Calculated properties

Within r²SCAN, Fe7Ni [Im-3m, #229] is found to have a plasma frequency of 5.95 eV, a rms Fermi velocity of 7.37 ×10⁵ m/s, a resistivity times mean free path of 12.2 ×10⁻¹⁶ Ω m² and a spin polarisation of current of 75 %.

Within r²SCAN, Y2MgRhO6 [R3] is found to have a mean Bader charge (Y) of 2.24 e, a mean Bader charge (Mg) of 1.75 e, a mean Bader charge (Rh) of 1.60 e and a mean Bader charge (O) of -1.30 e.

La2PdGa4Al3 [P-4m2, #115] was studied in r²SCAN, where its states at the Fermi level equals 0.34 per eV per atom.

Ca11GaP9 [Iba2, #45] was studied in r²SCAN, where its energy above hull equals 0.0 meV/atom, its cohesive energy equals 3.98 eV/atom and its density equals 2.74 g/cm³.

tantalum(IV) telluride (TaTe2) [C2/m, #12] was studied in r2SCAN+rVV10, where its elastic constant (C44) equals 5.9 GPa, its elastic constant (C55) equals 7.6 GPa, its elastic constant (C66) equals 54.0 GPa, its elastic constant (C15) equals 0.0 GPa, its elastic constant (C25) equals 2.3 GPa and its elastic constant (C35) equals -0.5 GPa.

U2PS [R-3m, #166] was studied in r²SCAN, where its band centre from the Fermi level (filled shells, S 3p) equals -5.05 eV.

NaLiNb2Se4 [P-3m1, #164] (calculated at 600 K) was studied in r²SCAN, where its lattice thermal conductivity equals 3.9 W/(m K), its isotopically pure lattice thermal conductivity equals 4.0 W/(m K), its lattice thermal conductivity in 100 nm grains equals 3.1 W/(m K), its lattice thermal diffusivity equals 1.9 mm²/s, its isochoric heat capacity equals 2.10 MJ/(m³ K) and its heat capacity weighted anharmonic linewidth percent of frequency equals 4.8.

Mobile electrons in ilmenite silver metaantimonate was studied in r2SCAN + SOC (remark: The undoped crystal's own electrons and holes change the coefficient by 10 μV/K or more up to 10¹⁸ per cm³ at 600 K and up to 10¹⁹ at 900 K, and the second set's often at heavier doping and lower temperature too. Those values hang on the gap, and on giving electrons and holes the same relaxation time. r2SCAN usually makes a gap too narrow. HSE06 gives these bands a gap of 1.79 eV), where its Seebeck coefficient at 300 K (doping 1e+18 per cm³) equals -320 μV/K, its Seebeck coefficient at 300 K (doping 1e+19 per cm³) equals -141 μV/K and its Seebeck coefficient at 300 K (doping 1e+20 per cm³) equals -38 μV/K.

TiTaB2 [Amm2, #38] was studied in r²SCAN, where its formation energy equals -0.91 eV per atom.

Within GGA-PBEsol, ScHfPtZn [P4mm] is found to have a shear modulus (Hill average) of 52.63 GPa, a Young's modulus (Hill average) of 138.6 GPa, an elastic constant C11 of 173.3 GPa, an elastic constant C12 of 111.2 GPa, an elastic constant C13 of 97.71 GPa and an elastic constant C33 of 172.4 GPa.

Positive charge carriers (holes) in CuAl3As2Se2 [P-4m2, #115] was studied in HSE06 + SOC, where its Seebeck coefficient at 300 K (doping 1e+18 per cm³) equals 510 μV/K, its Seebeck coefficient at 300 K (doping 1e+19 per cm³) equals 321 μV/K, its Seebeck coefficient at 300 K (doping 1e+20 per cm³) equals 165 μV/K and its Seebeck coefficient at 300 K (doping 1e+21 per cm³) equals 60 μV/K.

Within r2SCAN+rVV10, Mo2TeSe3 [P-6m2, #187] (calculated at 600 K) is found to have a median speed (heat carriers along the worst direction) of 1.4 km/s and a median lifetime (heat carriers along the worst direction) of 66 ps.

Within r²SCAN, the (111) surface of LiInSn2 [P4/mmm] is found to have a surface energy of 0.35 J/m².

Pt5Au [P4/mmm, #123] (-2.4% isotropic strain within the (001) plane) was studied in WC, where its density of states within about 0.2 eV of the Fermi level equals 1.421 states/eV per atom.

MgHf2Au3 [P4/mmm, #123] was studied in r²SCAN, where its lowest optical phonon at the zone centre (negative if imaginary) equals 49.92 cm⁻¹.

Within HSE, MnBrCl [C2/m, #12] is found to have a calculated band gap of 4.49 eV.